Computed values

Formula	Space group	System	Method	Remark	Lowest stable charge [e]
wurtzite GaN	-	P-Sc pair (P(N)–Sc(Ga))	hybrid DFT (HSE06)	shallow levels aren't counted	0
o-HfO2	Pca2_1	Al-Al pair (Al(Hf)–Al(Hf))	hybrid DFT (HSE06)	shallow levels aren't counted	-2